Computed values

HSE06 with r2SCAN's spin-orbit shift run on PtSSe/PtSe2 heterobilayer finished: computed band gap E_g of PtSe2 = 1.74 eV, computed band gap E_g of PtSSe = 2.11 eV
r2SCAN with spin–orbit coupling run on BiTeBr [P63mc] finished: VB spin splitting = 180 meV, SOC-induced conduction-band spin splitting = 150 meV, linear spin-splitting coefficient of the conduction band = 2.3 eV Å
r²SCAN run on MgAg4Au5 [P4/mmm] finished: enthalpy of formation = -0.17 eV per atom
r2SCAN shifted to the HSE06 gap run on Mg3MoN3 [#63] finished: refractive index n (λ → ∞) = 4.86, electronic dielectric constant = 23.7, birefringence Δn at long wavelengths = 3.786, refractive-index anisotropy at 589 nm = 1.151, direct absorption edge (α = 1 μm⁻¹) = 0.59 eV
r²SCAN run on Rh2Sc3Y2 [#12] finished: mean Y Bader volume = 20.6 Å³, mean Sc Bader volume = 16.6 Å³, mean Rh Bader volume = 35.0 Å³
r2SCAN+rVV10 run on Mg2HgSe3 [Cc] finished: computed E_gap = 1.73 eV
r²SCAN run on Al2O3 [#13] finished: m_e* at 27° from a = 0.40 m₀, electron mass transverse to that direction = 0.41 m₀
r2SCAN+rVV10 run on HfS2 [#166] finished: Pugh's ratio B/G = 1.64, longitudinal speed of sound = 3.41 km/s, transverse speed of sound = 1.98 km/s, average sound speed v_avg = 2.19 km/s, θ_Debye = 231 K, amorphous limit of the lattice thermal conductivity = 0.51 W m⁻¹ K⁻¹
r²SCAN run on CoInLa4Sn [#63] finished: DOS at the Fermi level (SOC included) = 0.76 per eV per atom
r2SCAN+rVV10 run on P [#164], at 600 K finished: phonon thermal conductivity along the a axis = 46 W m⁻¹ K⁻¹, lattice thermal conductivity κ_l in the b direction = 46 W m⁻¹ K⁻¹, c-axis phonon thermal conductivity k_ph = 3.1 W m⁻¹ K⁻¹
r²SCAN run on AlHf3N [#63], at 300 K finished: cubic anharmonicity of the forces at classical thermal amplitudes as a percentage of the harmonic term = 13, four-phonon share of heat-carrying phonon scattering in per cent = 10, Wigner coherence term as a percentage of total κ_L = 0.00
r2SCAN+D3(BJ)-ATM+SOC run on Sc6ZnBi2 [P-62m], (10-10) surface, 13.5 Å film (remark: doubtful: it includes the strain energy of another functional's geometry) finished: surface energy γ = 1.18 J/m^2